| Crystal | Symmetry | Case | Theory | Remark | Result |
|---|---|---|---|---|---|
| CdBeTe2 | I-42d | lithium substituting for cadmium (Li_{Cd}), under the most favorable growth conditions for the defect | r²SCAN+rVV10 with HSE06 band edges | - | E_form at the VBM (q = 0) 0.92 eV; E_form at the VBM (q = -1) 0.98 eV |
| Ti2OsPtSb2 | I-42d | - | r²SCAN | - | 3d orbital population per Ti atom (occupied states) 2.8; mean energy of the filled titanium 3d states measured from the valence band edge -1.63 eV; 5d orbital population per Os atom (occupied states) 7.3; mean energy of the filled osmium 5d states measured from the valence band edge -2.27 eV; 5d orbital population per Pt atom (occupied states) 9.0; mean energy of the filled platinum 5d states measured from the valence band edge -4.12 eV |
| MgGaAlTe2Se2 | P1 | temperature: 300 K | r²SCAN+rVV10 | - | lattice thermal conductivity (kL) 6.0 W m⁻¹ K⁻¹; isotopically pure lattice thermal conductivity 6.2 W m⁻¹ K⁻¹; lattice thermal conductivity at a grain size of 100 nm 3.2 W m⁻¹ K⁻¹; lattice thermal diffusivity 4.5 mm²/s; constant-volume volumetric heat capacity ρc_v 1.35 MJ/(m³ K); heat-capacity-weighted anharmonic linewidth-to-frequency ratio in percent 0.86 |
| Ba2CdWO6 | I4/m | strontium substituting for barium (Sr_{Ba}), 1 out of 6 | r²SCAN | - | energy of substitution 0.28 eV |
| LaNiC | P42/mmc | - | r²SCAN | - | ⟨q_Bader⟩(La) 1.61 e; ⟨q_Bader⟩(Ni) -0.14 e; ⟨q_Bader⟩(C) -1.47 e |
| Ba3Pt8Zn | R3m | - | r²SCAN | - | E_f -0.69 eV per atom |
| In2AlGaTe4 | Cm | - | GGA-PBEsol | - | calculated density 5.945 g cm⁻³; ⟨dNN⟩ 2.792 Å; lattice parameter a 6.820 Å; cell length b 12.10 Å; c 6.605 Å; lattice angle β of the conventional cell 121.0 deg |
| Ni3Pt2Au | P4/mmm | - | r²SCAN | - | unscreened plasma energy of the conduction electrons 6.18 eV; minimum principal-axis bare plasma energy ħω_p,min 5.70 eV; plasmonic quality factor −ε1/ε2 at 633 nm 0.78; solar absorptivity of the opaque material 27 %; VLT (10 nm film) 23 %; width of the hyperbolic region 0.00 eV |
| Rb3PO4 | Pnma | - | r²SCAN | - | optical dielectric constant 2.42; ionic contribution to the dielectric constant 4.26; refractive index (RI) 1.56; n_max − n_min 0.005; normal-incidence reflectivity from ε∞ 0.047; αel 11.7 Å³ per formula unit |
| TaRu5Al4 | P4/mmm | - | r²SCAN | - | density of states N(E) averaged over approximately EF ± 0.4 eV 0.509 states/eV per atom |
| GaAl2P3 | Immm | - | r²SCAN | - | lowest zone-center optical phonon frequency (negative if imaginary) 92.94 cm^-1 |
| Ni2SbTe2 | P63/mmc | - | r²SCAN+rVV10 | - | average Bader volume of Ni 12.7 Å³; average Bader volume of Sb 20.3 Å³; average Bader volume of Te 29.2 Å³ |
| SrCa2P2 | P-3m1 | phosphorus vacancy (V_{P}) | r²SCAN+rVV10 with HSE06 band edges | further charges may be stable | zero-phonon energy for electron capture at a centre of charge +2 1.37 eV; dFC (electron capture, initial charge state +2) 0.33 eV; mean phonon energy ħω for electron capture at q = +2 23 meV; S (Huang–Rhys, lower bound) for e⁻ capture at q = +2 14.6; classical barrier for electron capture by multiphonon emission at a center of charge +2 0.81 eV; luminescence peak if a centre of charge +2 captures an electron radiatively 1.04 eV |
| La2O3 | P-3m1 | Cl migration by the vacancy mechanism, hexagonal, on O's site, paired with a vacancy of O, charge +1 | r²SCAN | If the spin changes on the way, to 2 unpaired electrons, the barrier in r2SCAN could be as low as 2.40 eV; If the spin changes on the way, to 2 unpaired electrons, the barrier in HSE06 could be as low as 2.57 eV | migration energy barrier Em parallel to the (0 0 1) plane 2.62 eV; maximum saddle-point energy of jumps in which the solute moves 2.04 eV; three-dimensional diffusion barrier (upper limit) 2.88 eV |
| AuGaHfO3 | P21/c | - | r²SCAN | - | atomic volume 12.9 Å³/atom |
| WCo2Pt | Fm-3m | - | r²SCAN | - | bulk modulus 256 GPa |
| LaInZnTe3 | P21/m | - | GGA-PBEsol | - | harmonic average of the effective mass of holes over crystal directions 0.499 m0; G_VRH 15.06 GPa; aggregate Young's modulus Y (VRH) 37.24 GPa; Poisson's ratio (Hill) 0.236; aggregate compressional wave velocity VP 2.739 km s⁻¹ |
| Ca2SbBr | C2/c | - | r²SCAN+rVV10 | - | E_f -1.63 eV per atom |
| Rb2Li2HfS4 | C2/m | - | r²SCAN shifted to the HSE06 gap | - | refractive index at 589 nm for light polarized along c 2.20; refractive index n at 589 nm for polarisation normal to (100) 2.33; refractive index at 589 nm for light polarized along b 2.40 |
| YAu2Zn5 | Immm | under biaxial strain of +1.5% in the (001) plane, other dimensions fixed | r²SCAN | - | ⟨dNN⟩ 2.658 Å; minimum first-shell coordination distance d_min of Au 2.591 Å; maximum first-shell Au–neighbour separation r_max 2.712 Å |
| BaCu7Zn5 | Imm2 | - | r²SCAN | - | worst-axis resistivity scaling figure of merit ρ0 × λ 13.4 ×10⁻¹⁶ Ω m² |
| Cu2HgSiTeS3 | Cm | - | r²SCAN | - | ⟨q_Bader⟩(Cu) 0.48 e; ⟨q_Bader⟩(Hg) 0.46 e; ⟨q_Bader⟩(Si) 2.21 e; ⟨q_Bader⟩(Te) -0.36 e; ⟨q_Bader⟩(S) -1.09 e |
| TlSe-type InGaSe2 | - | - | r²SCAN+rVV10 | - | plasma frequency 1.69 eV; rms band velocity at the Fermi level 6.23 ×10⁵ m/s; resistivity–mean free path product (ρλ) 119 ×10⁻¹⁶ Ω m²; minimum plasma frequency 1.35 eV; largest principal plasma frequency 2.21 eV; ρλ product along the best axis 89.1 ×10⁻¹⁶ Ω m² |
| C14H12O2Se | C2/c | - | r²SCAN+rVV10 | - | stiffness matrix element C44 3.8 GPa; stiffness matrix element C55 7.3 GPa; stiffness matrix element C66 4.7 GPa; stiffness matrix element C15 1.7 GPa; stiffness matrix element C25 -1.9 GPa; stiffness matrix element C35 4.0 GPa |